{"formula": "MgZnAsI", "sg": "P-3m1", "case": "temperature: 900, carriers: electrons, doping: 19", "xc": "DFT (r2SCAN)", "polar optical phonon scattering rate of electrons in the pure crystal at 900 K [per ps]": 267.3, "CBM deformation potential E_def [eV]": 3.1, "high-frequency dielectric constant ε∞ used in the AMSET calculation": 7.1, "εs (AMSET input)": 14.8, "effective POP energy [meV]": 30, "longitudinal elastic modulus (AMSET input) [GPa]": 41}